According to LDA (VWN), the zirconium lead cadmium carbide Zr4PbCdC2 (space group P-6m2) (on the lattice of Zr4GeCdC2) has a theoretical VBM–CBM gap of 0.00 eV.
At the hybrid DFT (HSE06) level, Li6SbOF (space group F-43m) shows a theoretical VBM–CBM gap of 1.54 eV.
At the DFT (PBEsol) level, GaB4As4Sb (space group I-4) shows a theoretical VBM–CBM gap of 0.89 eV.
According to hybrid DFT (HSE06), barium aluminum niobate (space group P-3m1) has a theoretical VBM–CBM gap of 4.28 eV.
According to hybrid DFT (HSE06), La2FeC2 (space group C2/m) has a theoretical VBM–CBM gap of 0.00 eV.
According to hybrid DFT (HSE06), intermetallic LaCuZn2 (space group R3m) (on the lattice of LaPtZn2) has a theoretical VBM–CBM gap of 0.00 eV.
At the r²SCAN+U level, the vanadium molybdenum oxide V4Mo2O13 (space group P1) shows a theoretical VBM–CBM gap of 0.41 eV.
At the r²SCANh level, Sr2AuO2Cl (space group R-3m) shows a theoretical VBM–CBM gap of 3.73 eV.
At the DD-RSH-CAM level, chalcostibite CuSbS2 (space group Pnma) (+0.5% uniaxial strain along [001]) shows a theoretical VBM–CBM gap of 1.71 eV. Experimentally, unstrained CuSbS2 (Pnma) has a band gap of 1.5 eV (approximate).
According to vdW-DF-C09, the hafnium titanium tin sulfide Hf2Ti2SnS10 (space group C2/m) (at 6 GPa) has a theoretical VBM–CBM gap of 0.00 eV.
At the hybrid DFT (HSE06) level, Rb2Pa2O5F2 (space group I4/mmm) shows a theoretical VBM–CBM gap of 4.72 eV.
According to hybrid DFT (HSE06), the potassium protactinium neptunium telluride K2PaNpTe4 (space group P2/m) has a theoretical VBM–CBM gap of 0.00 eV.
At the hybrid DFT (HSE06) level, RbScP4O12 (space group C2/c) shows a theoretical VBM–CBM gap of 6.64 eV.
According to hybrid DFT (HSE06), GaAlSbAs (space group Pmm2) has a theoretical VBM–CBM gap of 0.82 eV.
According to hybrid DFT (HSE06), intermetallic Pd3Ag2Cu2 (space group C2/m) has a theoretical VBM–CBM gap of 0.00 eV.
At the DFT (r2SCAN) level, the potassium lithium zirconium sulfide KLiZrS3 (space group P21/m) shows a theoretical VBM–CBM gap of 1.85 eV.
According to hybrid DFT (HSE06), ordered Ba0.75Ca0.25Te (space group Cmmm) has a theoretical VBM–CBM gap of 2.22 eV.
According to DFT (r2SCAN), intermetallic Mg2CuZn2 (space group Pmmn) has a theoretical VBM–CBM gap of 0.00 eV.
At the HSEsol level, copper(I) thiocyanate (space group Pbca) shows a theoretical VBM–CBM gap of 3.66 eV. As measured, CuSCN (phase not stated) has a band gap of 3.6 eV.
According to DFT (r2SCAN), CaRhPN (space group P4/nmm) has a theoretical VBM–CBM gap of 0.00 eV.
At the DFT (r2SCAN) level, intermetallic YMg6Ag2 (space group P4/mmm) shows a theoretical VBM–CBM gap of 0.00 eV.
At the GW (G0W0@HSE06) level, Al2CS (space group I-42d) shows a theoretical VBM–CBM gap of 2.82 eV.
At the DFT (r2SCAN) level, intermetallic Zr2AgCd (space group P4/mmm) shows a theoretical VBM–CBM gap of 0.00 eV.
According to hybrid DFT (HSE06), HfIr5Sn4 (space group P4/mmm) has a theoretical VBM–CBM gap of 0.00 eV.